## SrNiGe2Si (I4mm)
r2SCAN meta-GGA results
Ni 3d PDOS per atom integrated over occupied states: 8.9
centre of gravity of the occupied Ni 3d states with respect to the Fermi energy: -2.20 eV
Ge 4s PDOS per atom integrated over occupied states: 1.6
centre of gravity of the occupied Ge 4s states with respect to the Fermi energy: -8.38 eV
Ge 4p PDOS per atom integrated over occupied states: 2.9
centre of gravity of the occupied Ge 4p states with respect to the Fermi energy: -3.43 eV

## ordered ScSBr₀.₅Cl₀.₅ (Pmm2)
r2SCAN+rVV10 results
Sc 3d PDOS per atom integrated over occupied states: 1.6
S 3p PDOS per atom integrated over occupied states: 4.8
sulfur 3p band centre (filled states only, valence band top at zero): -1.94 eV
Br 4p PDOS per atom integrated over occupied states: 5.4
bromine 4p band centre (filled states only, valence band top at zero): -1.96 eV
Cl 3p PDOS per atom integrated over occupied states: 5.4